r²SCAN+U gives triclinic Co8OsO4(SO4)7 (P1, No. 1) (remark: the magnetic order is undecided) a total spin moment per formula unit of 6.00 μB. HSEsol predicts that monoclinic Ca2MgSc2HfO8 (P21/c, No. 14) has a total spin moment per formula unit of 0.00 μB. r²SCAN gives tetragonal InBi (I41md, No. 109) a total spin moment per formula unit of 0.00 μB. r²SCAN gives hexagonal Li8SiO6 (P63cm, No. 185) a total spin moment per formula unit of 0.00 μB. r²SCAN+rVV10 gives tetragonal PdPt5Fe2 (I4/mmm, No. 139) (remark: not the ground state) a total spin moment per formula unit of 9.38 μB. r²SCAN+U gives MnFe4W3O16 (C2) a total spin moment per formula unit of 0.00 μB. HSE12 gives trigonal W2VSe4Te2 (P3m1, No. 156) a total spin moment per formula unit of 1.00 μB. optB86b-vdW gives Li9Cu4Cl7 (Cmmm) a total spin moment per formula unit of 0.00 μB.